{"formula": "PtS2", "sg": "R-3m", "case": "electrons", "xc": "r2SCAN with spin–orbit coupling", "remark": "The undoped crystal's own electrons and holes change the coefficient by 10 μV/K or more up to 10¹⁸ per cm³ at 900 K, and the second set's often at heavier doping and lower temperature too. Those values hang on the gap, and on giving electrons and holes the same relaxation time. r2SCAN usually makes a gap too narrow. HSE06 gives these bands a gap of 1.55 eV", "maximum S²σ/τ at 300 K [×10¹⁰ W/(m K² s)]": 38, "maximum S²σ/τ at 600 K [×10¹⁰ W/(m K² s)]": 97, "maximum S²σ/τ at 900 K [×10¹⁰ W/(m K² s)]": 140}
{"formula": "In3AsSe3", "sg": "Pmn21", "case": "p-type conduction", "xc": "HSE06 with spin–orbit coupling", "maximum S²σ/τ at 300 K [×10¹⁰ W/(m K² s)]": 7.9, "maximum S²σ/τ at 600 K [×10¹⁰ W/(m K² s)]": 15, "maximum S²σ/τ at 900 K [×10¹⁰ W/(m K² s)]": 21}
{"formula": "AuBa2N", "sg": "R-3m", "case": "p-type conduction", "xc": "r2SCAN with spin–orbit coupling", "remark": "The undoped crystal's own electrons and holes change the coefficient by 10 μV/K or more up to 10¹⁸ per cm³ at 600 K and up to 10¹⁹ at 900 K, and the second set's often at heavier doping and lower temperature too. Those values, of which some even have their sign reversed, hang on the gap, and on giving electrons and holes the same relaxation time. r2SCAN usually makes a gap too narrow. HSE06 gives these bands a gap of 0.93 eV", "maximum S²σ/τ at 300 K [×10¹⁰ W/(m K² s)]": 46, "maximum S²σ/τ at 600 K [×10¹⁰ W/(m K² s)]": 75, "maximum S²σ/τ at 900 K [×10¹⁰ W/(m K² s)]": 86}
{"formula": "AuAsS", "sg": "Pca21", "case": "p-type conduction", "xc": "r2SCAN with spin–orbit coupling", "remark": "The undoped crystal's own electrons and holes change the coefficient by 10 μV/K or more up to 10¹⁸ per cm³ at 600 K and up to 10¹⁹ at 900 K, and the second set's often at heavier doping and lower temperature too. Those values hang on the gap, and on giving electrons and holes the same relaxation time. r2SCAN usually makes a gap too narrow. HSE06 gives these bands a gap of 0.84 eV", "maximum S²σ/τ at 300 K [×10¹⁰ W/(m K² s)]": 15, "maximum S²σ/τ at 600 K [×10¹⁰ W/(m K² s)]": 34, "maximum S²σ/τ at 900 K [×10¹⁰ W/(m K² s)]": 49}